Simulation summary

With r²SCAN, we obtain for FePtGa (P63/mmc) a net moment of 3.1 μB/formula unit.